DFT results

Compound, Symmetry, Theory, Result
K3Na3Bi2, P3m1, PET-OMat-S (machine-learned potential), cell volume (8 atoms) 310.8 Å³
NaSrBi intermetallic, F-43m, PBEsol+D3, cell volume 444.5 Å³; number of atoms in the cell 12